We ran r²SCAN on silver chromium titanium sulfide (AgCrTiS₄) in P2/m and found that its electrons per atom (filled shells, Ag 4d) is 9.8, its band centre from the valence band top (filled shells, Ag 4d) is -3.47 eV, its electrons per atom (filled shells, Cr 3d) is 4.7, its band centre from the valence band top (filled shells, Cr 3d) is -2.33 eV, its electrons per atom (filled shells, Ti 3d) is 2.6 and its band centre from the valence band top (filled shells, Ti 3d) is -3.22 eV.
When C26H28O4 in P-1 is calculated with r²SCAN+rVV10, the electrons per atom (filled shells, C 2p) is 2.8, the band centre from the valence band top (filled shells, C 2p) is -5.05 eV, the electrons per atom (filled shells, H 1s) is 0.7, the band centre from the valence band top (filled shells, H 1s) is -5.67 eV, the electrons per atom (filled shells, O 2p) is 4.3 and the band centre from the valence band top (filled shells, O 2p) is -3.95 eV.
We ran r²SCAN on Bi₆ZnO₇(PO₄)₂ in C2 and found that its electrons per atom (filled shells, Bi 6s) is 1.8, its band centre from the valence band top (filled shells, Bi 6s) is -8.01 eV, its electrons per atom (filled shells, Bi 6p) is 1.3, its band centre from the valence band top (filled shells, Bi 6p) is -3.48 eV, its electrons per atom (filled shells, Zn 3d) is 9.9 and its band centre from the valence band top (filled shells, Zn 3d) is -4.35 eV.
We ran r²SCAN on samarium copper germanide (SmCu₂Ge₂) in I4/mmm and found that its electrons per atom (filled shells, Sm 5d) is 2.3, its band centre from the Fermi level (filled shells, Sm 5d) is -2.78 eV, its electrons per atom (filled shells, Cu 3d) is 9.7, its band centre from the Fermi level (filled shells, Cu 3d) is -3.58 eV, its electrons per atom (filled shells, Ge 4s) is 1.4 and its band centre from the Fermi level (filled shells, Ge 4s) is -9.29 eV.
When the Ba-Sr-Ga-Al compound BaSrGa₂Al₂ in P4mm is calculated with r²SCAN, the electrons per atom (filled shells, Al 3p) is 2.1 and the band centre from the Fermi level (filled shells, Al 3p) is -3.62 eV.
We ran r²SCAN on the Y-Co-In compound Y₆CoIn₂ in Fm3̄m and found that its electrons per atom (filled shells, In 5p) is 2.6 and its band centre from the Fermi level (filled shells, In 5p) is -1.34 eV.
When platinum vanadium selenide (PtVSe₅) in Cmcm is calculated with r²SCAN+rVV10, the electrons per atom (filled shells, Pt 5d) is 8.5, the band centre from the Fermi level (filled shells, Pt 5d) is -3.97 eV, the electrons per atom (filled shells, V 3d) is 3.8, the band centre from the Fermi level (filled shells, V 3d) is -2.35 eV, the electrons per atom (filled shells, Se 4p) is 4.2 and the band centre from the Fermi level (filled shells, Se 4p) is -3.39 eV.
We ran r²SCAN+U on NiSb₂O₆ in P4₂/mnm and found that its electrons per atom (filled shells, O 2p) is 5.1 and its band centre from the valence band top (filled shells, O 2p) is -2.85 eV.
We ran r²SCAN+rVV10 on CaGaSb in Pnma and found that its electrons per atom (filled shells, Sb 5p) is 4.0 and its band centre from the valence band top (filled shells, Sb 5p) is -2.89 eV.
We ran r²SCAN on the Y-Ag-Ga compound YAg₇Ga₅ in Imm2 and found that its electrons per atom (filled shells, Y 4d) is 2.1, its band centre from the Fermi level (filled shells, Y 4d) is -2.31 eV, its electrons per atom (filled shells, Ag 4d) is 9.8, its band centre from the Fermi level (filled shells, Ag 4d) is -5.38 eV, its electrons per atom (filled shells, Ga 4s) is 1.2 and its band centre from the Fermi level (filled shells, Ga 4s) is -7.08 eV.
We ran r²SCAN+U on PbFe3O(PO4)3 in P21/m and found that its electrons per atom (filled shells, P 3p) is 1.0, its band centre from the valence band top (filled shells, P 3p) is -5.35 eV, its electrons per atom (filled shells, O 2p) is 5.1 and its band centre from the valence band top (filled shells, O 2p) is -3.09 eV.
We ran r²SCAN on gold gallium germanide (Au₈GaGe₂) in P2/m and found that its electrons per atom (filled shells, Au 5d) is 9.7, its band centre from the Fermi level (filled shells, Au 5d) is -4.74 eV, its electrons per atom (filled shells, Ga 4s) is 1.4, its band centre from the Fermi level (filled shells, Ga 4s) is -6.91 eV, its electrons per atom (filled shells, Ga 4p) is 2.5 and its band centre from the Fermi level (filled shells, Ga 4p) is -4.51 eV.
We ran r²SCAN+rVV10 on Cs₂CrSe₂S in C2/c and found that its electrons per atom (filled shells, Cs 5p) is 6.0, its band centre from the valence band top (filled shells, Cs 5p) is -8.69 eV, its electrons per atom (filled shells, Cr 3d) is 4.8, its band centre from the valence band top (filled shells, Cr 3d) is -2.44 eV, its electrons per atom (filled shells, Se 4p) is 4.8 and its band centre from the valence band top (filled shells, Se 4p) is -2.35 eV.
We ran r²SCAN+rVV10 on lithium yttrium uranium telluride (Li₄Y₃UTe₈) in R3̄m and found that its electrons per atom (filled shells, Te 5p) is 4.8 and its band centre from the valence band top (filled shells, Te 5p) is -2.97 eV.
When NaPuO(AsO₄) in C2/c is calculated with r²SCAN+U, the electrons per atom (filled shells, As 4p) is 1.2, the band centre from the valence band top (filled shells, As 4p) is -5.89 eV, the electrons per atom (filled shells, O 2p) is 4.9 and the band centre from the valence band top (filled shells, O 2p) is -3.39 eV.
When the Hf-Ti-Cu compound HfTiCu in P4/mmm is calculated with r²SCAN, the electrons per atom (filled shells, Hf 5d) is 3.2, the band centre from the Fermi level (filled shells, Hf 5d) is -1.86 eV, the electrons per atom (filled shells, Ti 3d) is 2.9, the band centre from the Fermi level (filled shells, Ti 3d) is -1.43 eV, the electrons per atom (filled shells, Cu 3d) is 9.7 and the band centre from the Fermi level (filled shells, Cu 3d) is -3.52 eV.
When the Ru-Pd-Zn-Al compound RuPdZnAl in F4̄3m is calculated with r²SCAN, the electrons per atom (filled shells, Al 3p) is 2.3 and the band centre from the Fermi level (filled shells, Al 3p) is -3.82 eV.
We ran r²SCAN on CsRb2LaF6 in C2/m and found that its electrons per atom (filled shells, La 4f) is 0.2, its band centre from the valence band top (filled shells, La 4f) is -0.56 eV, its electrons per atom (filled shells, F 2p) is 5.7 and its band centre from the valence band top (filled shells, F 2p) is -0.75 eV.
When Hf5Mn4Al in P4/mmm is calculated with r²SCAN, the electrons per atom (filled shells, Hf 5d) is 3.2, the band centre from the Fermi level (filled shells, Hf 5d) is -2.16 eV, the electrons per atom (filled shells, Mn 3d) is 5.9, the band centre from the Fermi level (filled shells, Mn 3d) is -1.82 eV, the electrons per atom (filled shells, Al 3p) is 2.4 and the band centre from the Fermi level (filled shells, Al 3p) is -2.91 eV.
We ran r²SCAN on WRh6Pt in C2/m and found that its electrons per atom (filled shells, W 5d) is 4.7, its band centre from the Fermi level (filled shells, W 5d) is -3.47 eV, its electrons per atom (filled shells, Rh 4d) is 8.2, its band centre from the Fermi level (filled shells, Rh 4d) is -3.09 eV, its electrons per atom (filled shells, Pt 5d) is 8.9 and its band centre from the Fermi level (filled shells, Pt 5d) is -3.63 eV.
We ran r²SCAN on the Co-Ag-Zn compound CoAgZn₆ in P4/mmm and found that its electrons per atom (filled shells, Co 3d) is 8.0, its band centre from the Fermi level (filled shells, Co 3d) is -2.31 eV, its electrons per atom (filled shells, Ag 4d) is 9.8, its band centre from the Fermi level (filled shells, Ag 4d) is -5.80 eV, its electrons per atom (filled shells, Zn 3d) is 10 and its band centre from the Fermi level (filled shells, Zn 3d) is -7.94 eV.
When lanthanum palladium aluminum germanide (La₂Pd₄Al₃Ge) in P4̄m2 is calculated with r²SCAN, the electrons per atom (filled shells, La 5d) is 2.1, the band centre from the Fermi level (filled shells, La 5d) is -2.41 eV, the electrons per atom (filled shells, La 4f) is 0.2, the band centre from the Fermi level (filled shells, La 4f) is -1.91 eV, the electrons per atom (filled shells, Pd 4d) is 9.3 and the band centre from the Fermi level (filled shells, Pd 4d) is -3.66 eV.
We ran r²SCAN on Sr2Pt6BAs in I4mm and found that its electrons per atom (filled shells, As 4p) is 3.6 and its band centre from the Fermi level (filled shells, As 4p) is -5.36 eV.
When La2PdPt4Al3 in P-4m2 is calculated with r²SCAN, the electrons per atom (filled shells, Pt 5d) is 9.0, the band centre from the Fermi level (filled shells, Pt 5d) is -3.81 eV, the electrons per atom (filled shells, Al 3p) is 2.1 and the band centre from the Fermi level (filled shells, Al 3p) is -3.40 eV.